We ran PET-OMAD-S (machine-learned potential) on ZrHfMo (P3m1) and found that its cell volume is 56.99 Å³ and its number of formula units Z is 1.
We ran GGA-PBEsol on Y2PF3 (Cmmm) and found that its cell volume is 280.0 Å³ and its number of formula units Z is 2.
We ran WC on PdSb2 (Pnnm) and found that its conventional cell volume (6 atoms) is 143.4 Å³.
We ran PET-MAD-S 1.6 (machine-learned potential) on Pt$_8$Ge (I4/mmm) and found that its volume of the unit cell (Z = 2) is 274.6 Å³.
We ran r²SCAN on beta-zinc tetraborate and found that its unit-cell volume (Z = 4) is 363.4 Å³ and its volume per atom is 7.570 Å³.
We ran TPSS on Cs3KAg2As2 (Pm) and found that its unit cell volume is 288.2 Å³ and its number of atoms in the cell is 8.
We ran DFT-LDA on CuHgSTe (R3m) and found that its volume of the unit cell (hexagonal axes) is 553.4 Å³ and its number of formula units Z is 6.
We ran PET-OMAD-S+D3(BJ) (machine-learned potential) on C$_{14}$H$_{12}$O$_8$S$_4$ (P-1) and found that its conventional cell volume is 403.2 Å³ and its number of formula units Z is 1.
We ran GGA-PBEsol on RuCuBaYO$_5$ (P4mm) and found that its conventional cell volume (Z = 1) is 113.4 Å³ and its volume per atom is 12.60 Å³.
We ran GGA-PBEsol on tantalum nitride (P6$_3$mc) and found that its cell volume (4 atoms) is 51.21 Å³ and its volume per atom is 12.80 Å³.
We ran revPBE on half-Heusler hafnium nickel tin and found that its volume of the conventional unit cell (12 atoms) is 232.6 Å³.
When InTi (P4/mmm) is calculated with HSE, the cell volume is 37.73 Å³, the number of atoms in the cell is 2 and the volume per atom is 18.86 Å³.
We ran r2SCAN+rVV10 on ZrIn$_2$F$_6$ (P-3m1) and found that its unit cell volume (Z = 1) is 157.8 Å³.
When NbVPt6 (P4/mmm) is calculated with MACE-MPA-0 (machine-learned potential), the conventional cell volume is 124.6 Å³ and the number of formula units Z is 1.
When In$_3$Sc$_2$Ca (P2/m) is calculated with GGA-PBEsol, the unit cell volume (6 atoms) is 140.8 Å³.
We ran HSE on SrNdCrO4 (I4mm) and found that its conventional cell volume (14 atoms) is 180.6 Å³.
We ran r2SCAN+rVV10 on CdAl2SnN4 (Pc) and found that its unit cell volume is 201.8 Å³ and its number of formula units Z is 2.
We ran HSE on Ba2TaMoO6 (Fm-3m) and found that its unit cell volume is 549.2 Å³, its number of atoms in the cell is 40 and its volume per atom is 13.73 Å³.
We ran CHGNet 0.3.0 (machine-learned potential) on CuPt-ordered GaInAs$_2$ and found that its volume of the unit cell (hexagonal axes) is 319.5 Å³ and its number of formula units Z is 3.
We ran r²SCAN on Al$_5$NbTi$_2$ (P4/mmm) and found that its unit cell volume is 127.1 Å³, its number of formula units Z is 1 and its volume per atom is 15.89 Å³.
We ran r2SCAN+rVV10 on Bi4SSeTe4 (R3m) and found that its conventional cell volume (hexagonal axes) is 971.5 Å³, its number of formula units Z is 3 and its volume per atom is 32.38 Å³.
We ran r2SCAN+rVV10 on Cd$_3$Te$_2$Se (I-4m2) and found that its unit cell volume (12 atoms) is 389.3 Å³ and its volume per atom is 32.44 Å³.
When NbTaC$_2$ (R-3m) is calculated with GGA-PBEsol, the unit cell volume (hexagonal axes) is 131.6 Å³ and the number of formula units Z is 3.
When GaLa$_6$Si$_2$ (Immm) is calculated with r2SCAN+rVV10, the cell volume (Z = 4) is 1072 Å³.
We ran GGA-PBEsol on CuPdCa$_2$P$_2$ (Amm2) and found that its volume of the unit cell (12 atoms) is 225.2 Å³.
We ran OFR2 on NiCoTi$_2$Si$_2$ (R3m) and found that its unit cell volume (hexagonal axes, 18 atoms) is 258.5 Å³.
We ran GGA-PBEsol on Pt$_3$PdHf$_2$ (P4mm) and found that its unit cell volume is 100.6 Å³ and its number of atoms in the cell is 6.
We ran GGA-PBEsol on Nb8Zn2C4AsP (Imm2) and found that its conventional cell volume (Z = 2) is 446.5 Å³.
We ran MACE-MPA-0 (machine-learned potential) on NiPtGeSi (Pmn2$_1$) and found that its volume of the unit cell (8 atoms) is 116.3 Å³ and its volume per atom is 14.54 Å³.
We ran HSE06+D3(BJ) on NbIO$_4$F$_2$ (P1) and found that its volume of the conventional unit cell is 118.3 Å³ and its number of formula units Z is 1.
We ran r²SCAN on ZrHf$_4$C$_2$N$_3$ (I4mm) and found that its volume of the unit cell is 241.5 Å³ and its number of atoms in the cell is 20.
When B$_2$SbAs (P-4m2) is calculated with GGA-PBEsol, the volume of the unit cell (4 atoms) is 62.89 Å³ and the volume per atom is 15.72 Å³.